Calculated properties

crystal; space group; functional; remark; result
Hf4Pt3NiGe4; R3m; GGA-PBEsol; -; "lowest optical phonon frequency at Γ (imaginary shown as negative) 49.67 1/cm; mean κ_lat (T = 300 K) 11.30 W m⁻¹ K⁻¹; κL (⊥ c, 300 K) 12.67 W m⁻¹ K⁻¹; κL,c(300 K) 8.547 W m⁻¹ K⁻¹; average lattice thermal conductivity of the isotopically pure crystal at 300 K 11.47 W m⁻¹ K⁻¹"
ZrTaN3; Pnma; r²SCAN; -; electron effective mass 0.95 m0
BaMg9Ag3; C2/m; r²SCAN; -; "ε2 at 0.5 eV excluding the intraband (Drude) term 133; ε2 at 0.75 eV excluding the intraband (Drude) term 68; ε2 at 1 eV excluding the intraband (Drude) term 41; ε2 at 1.25 eV excluding the intraband (Drude) term 28; ε2 at 1.5 eV excluding the intraband (Drude) term 21; ε2 at 2 eV excluding the intraband (Drude) term 15"
a-(SiO2)0.93(B2O3)0.07; -; r2SCAN+rVV10; "a learned potential made the glass; the cells have voids"; "harmonic lattice specific heat CV at 100 K 0.265 J/g·K; harmonic lattice specific heat CV at 150 K 0.414 J/g·K; harmonic lattice specific heat CV at 200 K 0.542 J/g·K; harmonic lattice specific heat CV at 250 K 0.651 J/g·K; harmonic lattice specific heat CV at 300 K 0.745 J/g·K; harmonic lattice specific heat CV at 400 K 0.890 J/g·K"